| Compound | Space group | Functional | Result |
|---|---|---|---|
| Ir3Ni | C2/m, No. 12 | r2SCAN | single-crystal elastic constant C44 211 GPa; single-crystal elastic constant C55 156 GPa; single-crystal elastic constant C66 162 GPa; single-crystal elastic constant C15 -4.4 GPa; single-crystal elastic constant C25 15.2 GPa; single-crystal elastic constant C35 -61.5 GPa |
| KGaUBr6 | P-31c | HSE06 | calculated lowest direct bandgap 2.64 eV |